Simulation summary

1. Ir$_{2}$Bi$_{5}$O$_{12}$ (space group C2/m): r2SCAN+rVV10 ΔE$_{f}$ -1.18 eV per atom